Calculated properties

| compound | symmetry | theory | dip position in the reflection spectrum [nm] | dip reflectance [%] |
|---|---|---|---|---|
| Ba2ScO4 | I4/mmm | DFT-r2SCAN | 540 | 4 |
| Sr2IrAgC | P4/mmm | DFT-r2SCAN | 390 | 37 |
| TlMnTeO6 | P312 | DFT-r2SCAN | 540 | 14 |
| Ti2RuPd | P4/mmm | DFT-r2SCAN | 740 | 44 |
| Rb3Ag2Br7 | I4/mmm | r2SCAN+rVV10 | 450 | 1 |
| Sc2ZnC | P6_3/mmc | DFT-r2SCAN | 740 | 40 |
| NbPdBi | I4/mmm | DFT-r2SCAN | 420 | 47 |
| TiPt9Zn2 | P4/mmm | DFT-r2SCAN | 400 | 59 |